When the C interstitial in Pt6TaY (P4/mmm) is calculated with r²SCAN, the single-atom carbon binding energy in the host is -3.10 eV, the ΔV_rel(C_i) is 9.7 Å³ and the net spin moment change of the simulation cell after inserting one carbon atom is 0.00 Bohr magnetons.